Simulation summary

We ran r2SCAN on ZrTaV4 (F-43m, No. 216) and found that its distance to the convex hull is 77 meV atom⁻¹, its cohesive energy (E_coh) is 5.38 eV/atom, its electronic density of states at the Fermi level N(EF) is 1.38 per eV per atom, its unrenormalised electronic heat capacity coefficient is 19.44 mJ/(mol K²), its volumetric mass density is 8.39 g/cc and its energy of formation including the spin-orbit interaction is 0.006 eV/atom.
We ran r2SCAN on MgTi4AlN2 (P-6m2, No. 187) and found that its distance to the convex hull is 41 meV atom⁻¹, its cohesive energy (E_coh) is 5.35 eV/atom, its electronic density of states at the Fermi level N(EF) is 0.50 per eV per atom, its unrenormalised electronic heat capacity coefficient is 9.36 mJ/(mol K²) and its volumetric mass density is 4.08 g/cc.
We ran r2SCAN on Ti12Sn3Sb (Pmmm, No. 47) and found that its distance to the convex hull is 2 meV atom⁻¹, its cohesive energy (E_coh) is 4.65 eV/atom, its electronic density of states at the Fermi level N(EF) is 0.79 per eV per atom, its unrenormalised electronic heat capacity coefficient is 29.8 mJ/(mol K²), its volumetric mass density is 6.00 g/cc and its energy of formation including the spin-orbit interaction is -0.366 eV/atom.
We ran r2SCAN on TaNb2W3Mo6 (Immm, No. 71) and found that its distance to the convex hull is 2 meV atom⁻¹, its cohesive energy (E_coh) is 6.66 eV/atom, its electronic density of states at the Fermi level N(EF) is 0.48 per eV per atom, its unrenormalised electronic heat capacity coefficient is 13.6 mJ/(mol K²), its volumetric mass density is 12.78 g/cc and its energy of formation including the spin-orbit interaction is -0.113 eV/atom.